1. Sc4Au3In [R-3m]: r2SCAN (remark: without LO-TO splitting) maximum zone-center phonon frequency (no LO-TO splitting) 220 1/cm
2. Pb₄CrSb₃O₁₃ [R3m]: r2SCAN+U electron effective mass in the ab plane 0.32 mₑ, c-axis electron effective mass 0.30 mₑ